DFT results

Sr2AcUS6 [P21/c] by r2SCAN+rVV10 → net magnetic moment per f.u. 0.00 Bohr magnetons
NaCoF3 [Pnma] by HSEsol (remark: not the ground state) → total spin moment 3.0 μB per formula unit
trigonal Cu2C3Se2 [P-3m1, trigonal] by r2SCAN meta-GGA → magnetic moment per formula unit 0.00 μB
monoclinic La2VO5 [P2_1/c, monoclinic] by r2SCAN+U → total spin moment 0.00 μB/formula unit